Simulation summary

- (La2O3)0.399(ZrO2)0.601 glass: r2SCAN+rVV10 (remark: a learned potential made the glass; this method failed its lab check; its conductivities tend to be low) 100 K thermal conductivity by the Allen-Feldman (AF) method 0.423 W/(m·K), 150 K thermal conductivity by the Allen-Feldman (AF) method 0.569 W/(m·K), 200 K thermal conductivity by the Allen-Feldman (AF) method 0.668 W/(m·K), 250 K thermal conductivity by the Allen-Feldman (AF) method 0.734 W/(m·K), 400 K thermal conductivity by the Allen-Feldman (AF) method 0.831 W/(m·K), 500 K thermal conductivity by the Allen-Feldman (AF) method 0.860 W/(m·K)
- Ge20Sb22Se58 glass: r2SCAN+rVV10 (remark: a learned potential made the glass; this method failed its lab check; its conductivities tend to be low) 100 K thermal conductivity by the Allen-Feldman (AF) method 0.144 W/(m·K), 150 K thermal conductivity by the Allen-Feldman (AF) method 0.153 W/(m·K), 200 K thermal conductivity by the Allen-Feldman (AF) method 0.156 W/(m·K), 250 K thermal conductivity by the Allen-Feldman (AF) method 0.158 W/(m·K), 400 K thermal conductivity by the Allen-Feldman (AF) method 0.160 W/(m·K), 500 K thermal conductivity by the Allen-Feldman (AF) method 0.161 W/(m·K)
- Ge44Sb20Se36 glass: r2SCAN+rVV10 (remark: a learned potential made the glass; this method failed its lab check; its conductivities tend to be low) 100 K thermal conductivity by the Allen-Feldman (AF) method 0.168 W/(m·K), 150 K thermal conductivity by the Allen-Feldman (AF) method 0.179 W/(m·K), 200 K thermal conductivity by the Allen-Feldman (AF) method 0.183 W/(m·K), 250 K thermal conductivity by the Allen-Feldman (AF) method 0.186 W/(m·K), 400 K thermal conductivity by the Allen-Feldman (AF) method 0.188 W/(m·K), 500 K thermal conductivity by the Allen-Feldman (AF) method 0.189 W/(m·K)
- Ge25As40Se35 glass: r2SCAN+rVV10 (remark: a learned potential made the glass; this method failed its lab check; its conductivities tend to be low) 100 K thermal conductivity by the Allen-Feldman (AF) method 0.156 W/(m·K), 150 K thermal conductivity by the Allen-Feldman (AF) method 0.167 W/(m·K), 200 K thermal conductivity by the Allen-Feldman (AF) method 0.171 W/(m·K), 250 K thermal conductivity by the Allen-Feldman (AF) method 0.174 W/(m·K), 400 K thermal conductivity by the Allen-Feldman (AF) method 0.176 W/(m·K), 500 K thermal conductivity by the Allen-Feldman (AF) method 0.177 W/(m·K)